AlLaS$_{6}$Si$_{2}$ in R3; an estimate of Ce³⁺'s light (r2SCAN+U ΔSCF and a learned potential's force constants, scaled to measurement); estimated energy of Ce³⁺'s 5d-4f emission: 2.29 eV